alpha-ThSi2-type LaSi2 (I41/amd) / r2SCAN+rVV10 / formation energy -0.7 eV per atom [experiment: formation enthalpy -44.4 kcal/mol (298 K)]
Tl₂BaCeCl₈ (Pmmm, orthorhombic) / r2SCAN+rVV10 / formation energy -2.1 eV per atom
SrIn₂UBr₈ (P1̄, triclinic) / r2SCAN+U / field gradient Vzz (Sr) 4.55 ×10²¹ V/m² / field gradient's asymmetry (Sr) 0.91 / quadrupole coupling size (Sr) 33.5 MHz / highest NQR line (Sr) 5.20 MHz / field gradient Vzz (In) 7.23 ×10²¹ V/m² / field gradient's asymmetry (In) 0.71
La2GeO4(CO3) (P-1) / r2SCAN / highest mode slope 6.9 cm-1/GPa / highest mode Gruneisen parameter 0.46 / bulk modulus 96 GPa